Calculated properties

## orthorhombic KSrVO4 (P212121, #19)
r2SCAN meta-GGA results
hole mass (along c): 2.0 m_e
hole mass (along a): 2.4 m_e
hole mass (along b): 13 m_e

## tetragonal MoRh6Ga (P4/mmm, #123), ε_[100] = -1.2%, uniaxial
SevenNet-0 (machine-learned potential) results
volume: 14.5 Å³ per atom

## YOF(0001) on top of Na2PtO2(010)
r2SCAN+rVV10 results
work of separation: 0.63 J/m²
shortest distance across: 2.26 Å
interface dipole: 0.33 eV

## tetragonal Ba5Sb2OSe (P4/mmm, #123)
r2SCAN+rVV10 results
nearest neighbours (Ba–O): 2.58 Å
nearest neighbours (Ba–Se): 3.13 Å
nearest neighbours (Ba–Sb): 3.64 Å

## NbAs (I41md)
r2SCAN meta-GGA results
states at the Fermi level: 0.062 per eV per atom

## orthorhombic Y3AlTe6 (Cmc21, #36)
r2SCAN+rVV10 results
formation energy: -1.35 eV per atom

## w-InN
r2SCAN meta-GGA results
mean phonon frequency (In): 158 cm-1
mean phonon frequency (N): 509 cm-1

## rhombohedral Ga3AlBN5 (R3m, #160)
DFT (PBEsol) results
lowest optical phonon at the zone centre (negative if imaginary): 91.29 cm⁻¹
mean electronic relative permittivity: 5.478
long-wavelength refractive index (mean over directions): 2.341
birefringence (extraordinary less ordinary index): -0.028